First-principles data

Within HSE06, the sodium nickel ruthenium fluoride NaNiRuF6 (space group #12) is found to have a computed least direct gap of 2.53 eV.
Within HSE06, LaAsS3 (space group #33) is found to have a computed least direct gap of 1.84 eV.
Within HSE06, BaPo (space group #225) is found to have a computed least direct gap of 2.58 eV, a computed band gap with spin-orbit coupling of 1.29 eV, a density of 6.19 g/cm³ and an energy above competing phases of -269 meV/atom. When it is measured, the density is 6.3 g/cm³ (halite type).
Within HSE06, the francium uranium sulfide Fr2US4 (space group #139) is found to have a computed least direct gap of 1.38 eV, a computed band gap with spin-orbit coupling of 0.98 eV and a computed least direct gap with spin-orbit coupling of 0.98 eV.
the tin tantalum telluride SnTa2Te4 (space group #14) was studied in HSE06, where its computed least direct gap equals 0.16 eV and its computed band gap with spin-orbit coupling equals 0.00 eV.
Within GW (G₀W₀@r2SCAN), cubic Lu2Ge2O7 is found to have a computed least direct gap of 6.20 eV, a quasiparticle weight at valence top of 0.79, a quasiparticle weight at conduction bottom of 0.84, a computed band gap with spin-orbit coupling of 5.86 eV and a computed least direct gap with spin-orbit coupling of 6.00 eV.
ZnIn2NF5 (space group Pmn21) was studied in HSE06, where its computed least direct gap equals 1.89 eV.
Within HSE06, the sodium cadmium uranium oxide Na3Cd2UO6 (space group #12) is found to have a computed least direct gap of 2.98 eV.
Within HSE06, CsC2N7O6 (space group #2) is found to have a computed least direct gap of 3.87 eV and a computed band gap with spin-orbit coupling of 3.87 eV.
the lanthanum iron oxide La2FeO5 (space group #62) was studied in HSE06, where its computed least direct gap equals 1.06 eV.
Within r2SCAN+rVV10, RbAg2PS4 (space group #121) is found to have a computed least direct gap of 2.01 eV.
Within r2SCAN+rVV10, the francium cerium copper selenide FrCe2CuSe4 (space group #63) is found to have a computed least direct gap of 0.63 eV and a computed band gap with spin-orbit coupling of 0.54 eV.
Within HSE06, the cesium potassium copper fluoride Cs3KCu2F9 (space group #164) is found to have a computed least direct gap of 0.92 eV.
Within r2SCAN, LiBeBO3 (space group #2) is found to have a computed least direct gap of 7.12 eV.
LiThF5 (space group I41/a) was studied in r2SCAN, where its computed least direct gap equals 7.42 eV and its computed band gap with spin-orbit coupling equals 7.18 eV.
Within HSE06, BaCa6O(PO4)4 (space group R-3m) is found to have a computed least direct gap of 6.07 eV.